Simulation summary

| crystal | symmetry | case | functional | remark | result | observed |
|---|---|---|---|---|---|---|
| cubic SrSnO3 | - | - | DFT-PBEsol | doubtful | directionally averaged hole effective mass (harmonic mean) 0.978 m_0 | - |
| tetragonal Sr2In | I4/mmm | spin polarization neglected | DFT-r2SCAN | - | formation energy from the elements -0.39 eV/atom | - |
| zinc-blende CdTe | F-43m | -0.5% biaxial strain in the (110) plane | DFT-PBEsol | - | crystal density 5.831 g cm⁻³; average nearest-neighbor distance ⟨dNN⟩ 2.809 Å; shortest bond length from Cd to its first coordination sphere 2.809 Å; longest center-to-vertex distance in the Cd coordination polyhedron 2.812 Å; strain along the (110) plane normal 0.470 % | unstrained CdTe (sphalerite, F-43m): density = 5.8569 g/cm³ (298 K, X-ray density) |
| monoclinic TlSbSe2 | P2_1/m | - | r2SCAN+rVV10 | - | crystal density 7.15 g cm⁻³; energy relative to the most stable decomposition products 7 meV atom⁻¹; atomization energy per atom 3.02 eV/atom | - |
| rhombohedral Pb5SSe2Te2 | R3m | (010)-oriented surface, 6.6 Å slab | DFT (LDA) | doubtful: it includes the strain energy of another functional's geometry | surface formation energy 0.54 J m⁻² | - |
| hexagonal Lu8Te | P-62m | - | DFT-r2SCAN | - | shear modulus G 39 GPa; Young's modulus 94 GPa | - |
| rock salt KCl | Fm-3m | 2 GPa | GW (G₀W₀@PBE) | - | calculated band gap 8.33 eV | KCl (rock-salt, Fm-3m) at ambient pressure: band gap = 8.5 eV (approximate) |
| orthorhombic PbCuO2 | Imma | - | DFT-r2SCAN | - | crystal density 8.86 g cm⁻³; energy relative to the most stable decomposition products 37 meV atom⁻¹; atomization energy per atom 4.05 eV/atom | - |
| orthorhombic InGa2PAs2 | Imm2 | neutral gallium-on-phosphorus antisite, 30-atom supercell, referenced to the pure elements | PET-MAD-S 1.6 (machine-learned potential) | - | formation energy E_f 1.99 eV | - |
| rhombohedral CdAl2O(BO3)2 | R32 | - | r2SCAN+rVV10 | - | V/N 12.7 A^3/atom | - |
| CaFeO2Br | P4/nmm | - | r2SCAN+rVV10 | - | largest local moment 3.63 Bohr magnetons; Js 0.00 T; energy of the lowest non-ferromagnetic order relative to the ferromagnetic state -120.9 meV per magnetic atom | - |
| rhombohedral PbSnTe2 | R-3m | - | r2SCAN+rVV10 | - | crystal density 7.31 g cm⁻³; energy relative to the most stable decomposition products 5 meV atom⁻¹; atomization energy per atom 3.28 eV/atom | - |